DFT results

Crystal, Symmetry, Functional, Remark, Result
W, #225, rSCAN, -, volume of the conventional unit cell 64.73 Å³; number of atoms in the cell 4; volume per atom 16.18 Å³
HfSe2Br2, #12, rVV10, -, volume of the conventional unit cell (20 atoms) 552.0 Å³
Sn2LaKO6, #44, DFT (LDA), -, volume of the conventional unit cell 256.7 Å³; number of formula units Z 2
SnLa2SrO6, #148, WC, -, "volume of the conventional unit cell (hexagonal axes, 30 atoms) 471.1 Å³"
MgYSiGe2, P3m1, DFT-PBEsol, -, volume of the conventional unit cell 104.8 Å³; number of atoms in the cell 5
MgK2C2O6, #166, MACE-MPA-0 (machine-learned potential), -, "volume of the conventional unit cell (hexagonal axes, Z = 3) 424.9 Å³"
BiIn3La12, #123, DFT-r2SCAN, -, volume of the conventional unit cell 524.6 Å³; number of atoms in the cell 16
SbSeBr, #186, PET-OMAD-S+D3(BJ) (machine-learned potential), -, volume of the conventional unit cell 164.2 Å³; number of atoms in the cell 6; volume per atom 27.37 Å³
MoW2S6, #156, r2SCAN+rVV10, -, volume of the conventional unit cell 162.9 Å³; number of atoms in the cell 9
GaSr4Ge3, #25, DFT-r2SCAN, -, volume of the conventional unit cell 234.7 Å³; number of formula units Z 1
ThCe3Cs3Se8, #166, r2SCAN+rVV10, -, "volume of the conventional unit cell (hexagonal axes, 45 atoms) 1666 Å³"
Pd3Sc2Mg, #123, HISS, doubtful: it relaxed to a cell whose proportions differ from the given one's by over 8%, volume of the conventional unit cell (Z = 1) 104.1 Å³
Au5MgBa3, #59, DFT-r2SCAN, -, volume of the conventional unit cell (18 atoms) 521.1 Å³
AsSeF, #4, rVV10, -, volume of the conventional unit cell 125.7 Å³; number of atoms in the cell 6; volume per atom 20.95 Å³
TaSe5, Cmcm, r2SCAN+D4, -, volume of the conventional unit cell 603.1 Å³; number of formula units Z 4
HfGeO4, R-3m, MACE-MPA-0 (machine-learned potential), -, "volume of the conventional unit cell (hexagonal axes, 18 atoms) 182.0 Å³"
Zn2Mg2STe3, #25, DFT-PBEsol, -, volume of the conventional unit cell 223.1 Å³; number of formula units Z 1
C5H5F3N2O3, #14, r2SCAN+rVV10, -, volume of the conventional unit cell 685.4 Å³; number of atoms in the cell 72
AlIrNbLi, #111, DFT-HSE06, -, volume of the conventional unit cell 233.4 Å³; number of formula units Z 4; volume per atom 14.59 Å³
Rh2AgZn3, P4/mmm, DFT (LDA), -, volume of the conventional unit cell (Z = 1) 79.81 Å³; volume per atom 13.30 Å³
CrPt2Pd, P4/mmm, HSE12, -, volume of the conventional unit cell (Z = 1) 59.52 Å³
InPd3, #69, DFT-r2SCAN, -, volume of the conventional unit cell (Z = 4) 257.1 Å³
YNaPb2S4, P2/m, DFT-HSE06, -, volume of the conventional unit cell 195.0 Å³; number of formula units Z 1
BiSbO4, #88, DFT-r2SCAN, -, volume of the conventional unit cell 327.0 Å³; number of atoms in the cell 24